First-principles data

| compound | symmetry | functional | remark | result |
|---|---|---|---|---|
| Ga2TeS | P4/mmm | SCAN | - | unit cell volume 86.12 Å³; number of formula units Z 1; volume per atom 21.53 Å³ |
| Cd4SnS3Te2 | I4mm | DFT-r2SCAN | - | unit cell volume (Z = 2) 493.6 Å³; volume per atom 24.68 Å³ |
| SrPbSn2O6 | I-42m | PET-MAD-S 1.6 (machine-learned potential) | - | cell volume V 267.4 Å³; number of formula units Z 2; volume per atom 13.37 Å³ |
| ZrRu2O7 | P21/c | r2SCAN+rVV10 | - | unit cell volume 872.0 Å³; number of formula units Z 8; volume per atom 10.90 Å³ |
| SrCaHf2O6 | Imm2 | DFT-r2SCAN | doubtful | volume of the unit cell 263.8 Å³; number of atoms in the cell 20 |
| cubic rubidium cadmium fluoride | Pm3̄m, cubic | SevenNet-0 (machine-learned potential) | - | volume of the unit cell (Z = 1) 91.61 Å³; volume per atom 18.32 Å³ |
| rhombohedral perovskite potassium niobate | - | DFT-PBE | - | cell volume (hexagonal axes, Z = 3) 202.2 Å³ |
| In₈P₂As₃Sb₃ | P3m1, trigonal | DFT (LDA) | - | unit-cell volume 469.5 Å³; number of atoms in the cell 16; volume per atom 29.34 Å³ |
| Mg₉Cr₂Sb₂Se₇ | I4/mmm, tetragonal | r2SCAN+rVV10 | - | unit cell volume 827.6 Å³; number of atoms in the cell 40 |
| WTa5Al2 | P-4m2 | HISS | - | cell volume V (8 atoms) 135.6 Å³ |
| In2SiF6 | Fm-3m | r2SCAN+rVV10 | - | unit cell volume 579.6 Å³; number of formula units Z 4 |
| Fe₆Ga₂B | P6̄2m, hexagonal | DFT (LDA) | - | unit-cell volume 94.61 Å³; number of atoms in the cell 9 |
| Nb₂TaW₆ | C2/m, monoclinic | DFT-PBEsol | - | conventional cell volume (18 atoms) 291.4 Å³; volume per atom 16.19 Å³ |
| CsCrO₂ | R3̄m, rhombohedral | r2SCAN+U | - | volume of the conventional unit cell (hexagonal axes) 174.7 Å³; number of formula units Z 3 |
| BaAu2P2 | I4/mmm | DFT-PBEsol | - | conventional cell volume (Z = 2) 203.8 Å³ |
| Na₂NiCoAs₂ | P4̄m2, tetragonal | PET-OMat-S (machine-learned potential) | - | unit-cell volume 108.7 Å³; number of formula units Z 1 |